Simulation summary

We ran r2SCAN with HSE06 band edges on a Si-on-S antisite in olivine-type Mg2SiS4 (8d: 0.17, 0.52, 0.25) (remark: further charges may be stable) and found that its (0/-) thermodynamic transition level above the valence band edge is 2.49 eV, its (0/-) thermodynamic transition level below the conduction band edge is 1.54 eV, its (-/2-) thermodynamic transition level above the valence band edge is 3.46 eV and its (-/2-) thermodynamic transition level below the conduction band edge is 0.57 eV.
We ran r2SCAN with HSE06 band edges on a F substitutional on O in scandium niobate (space group No. 30) (crystallographic site 4c, frac. coords. [0.19, 0.21, 0.29]) (remark: further charges may be stable) and found that its (+/0) thermodynamic transition level above the valence band edge is 4.08 eV and its (+/0) thermodynamic transition level below the conduction band edge is 0.84 eV.
We ran HSE06 on the S self-interstitial in germanium disulfide (space group No. 122) and found that its (2+/0) thermodynamic transition level above the valence band edge is 0.59 eV and its (2+/0) thermodynamic transition level below the conduction band edge is 3.11 eV.
When the N self-interstitial in Al3O3N (space group No. 166) is calculated with HSE06 (remark: further charges may be stable), the (3+/2+) thermodynamic transition level above the valence band edge is 0.20 eV, the (3+/2+) thermodynamic transition level below the conduction band edge is 5.65 eV, the (2+/+) thermodynamic transition level above the valence band edge is 1.00 eV, the (2+/+) thermodynamic transition level below the conduction band edge is 4.86 eV, the (+/0) thermodynamic transition level above the valence band edge is 2.46 eV and the (+/0) thermodynamic transition level below the conduction band edge is 3.39 eV.
When a Eu substitutional on Na in Na4CdU3N8 (sodium cadmium uranium nitride) (space group No. 166) (site 3a: 0 0 0) is calculated with DD-RSH-CAM (remark: further charges may be stable), the (2+/0) thermodynamic transition level above the valence band edge is 1.94 eV and the (2+/0) thermodynamic transition level below the conduction band edge is 0.84 eV.
When a La substitutional on Ca in calcium metavanadate (space group No. 12) is calculated with r2SCAN with HSE06 band edges, the (+/0) thermodynamic transition level above the valence band edge is 3.45 eV and the (+/0) thermodynamic transition level below the conduction band edge is 1.05 eV.
We ran r²SCAN on a Sn substitutional on Si in a-SiO2 (site average) (remark: the same calculation in HSE06 failed its lab check; a learned potential made the glass) and found that its (+/0) thermodynamic transition level above the valence band edge is -0.34 eV, its (0/-) thermodynamic transition level above the valence band edge is 4.54 eV, its (-/2-) thermodynamic transition level above the valence band edge is 4.99 eV and its (0/2-) thermodynamic transition level above the valence band edge is 4.77 eV.
We ran HSE06 on a C substitutional on O in BaMo4O16P2 (space group No. 121) (atomic position 8i: 0.13, 0.13, 0.59) (remark: further charges may be stable) and found that its (0/-) thermodynamic transition level above the valence band edge is 2.22 eV, its (0/-) thermodynamic transition level below the conduction band edge is 0.99 eV, its (-/2-) thermodynamic transition level above the valence band edge is 3.11 eV and its (-/2-) thermodynamic transition level below the conduction band edge is 0.10 eV.
When a F substitutional on S in InCuSeS (space group No. 9) is calculated with r2SCAN with HSE06 band edges, the (+/0) thermodynamic transition level above the valence band edge is 0.99 eV and the (+/0) thermodynamic transition level below the conduction band edge is 0.01 eV.
When a Ti-on-Zr antisite in PZT 20/80 (space group No. 35) is calculated with DD-RSH-CAM, the (0/-) thermodynamic transition level above the valence band edge is 3.58 eV.
When H at an interstitial site in barium hexachloroplatinate (space group No. 15) is calculated with r2SCAN+rVV10 with HSE06 band edges, the (+/0) thermodynamic transition level above the valence band edge is 2.19 eV, the (+/0) thermodynamic transition level below the conduction band edge is 0.91 eV, the (0/-) thermodynamic transition level above the valence band edge is 2.51 eV and the (0/-) thermodynamic transition level below the conduction band edge is 0.59 eV.
We ran r2SCAN with HSE06 band edges on a Si substitutional on Al in ordered Ga0.5Al0.5N (space group No. 156) and found that its (+/0) thermodynamic transition level above the valence band edge is 4.17 eV and its (+/0) thermodynamic transition level below the conduction band edge is 0.04 eV.
When the Ag vacancy in CaLaAgTe3 (calcium lanthanum silver telluride) (space group No. 11) is calculated with r2SCAN+rVV10 with HSE06 band edges, the (0/-) thermodynamic transition level above the valence band edge is 0.03 eV and the (0/-) thermodynamic transition level below the conduction band edge is 1.22 eV.
We ran HSE06 on Nd on Zn's site in rutile ZnF2 (space group P42/mnm) (remark: 4f levels left out) and found that its (+/0) thermodynamic transition level above the valence band edge is 6.04 eV and its (+/0) thermodynamic transition level below the conduction band edge is 0.11 eV.
We ran HSE06 on a Ga substitutional on Ge in GeSb4S7 (space group No. 11) and found that its (+/-) thermodynamic transition level above the valence band edge is 1.03 eV and its (+/-) thermodynamic transition level below the conduction band edge is 0.60 eV.
When a Si substitutional on B in Sr3B2S6 (space group No. 15) is calculated with r2SCAN with HSE06 band edges, the (+/0) thermodynamic transition level above the valence band edge is 1.78 eV, the (+/0) thermodynamic transition level below the conduction band edge is 1.52 eV, the (0/-) thermodynamic transition level above the valence band edge is 2.24 eV and the (0/-) thermodynamic transition level below the conduction band edge is 1.06 eV.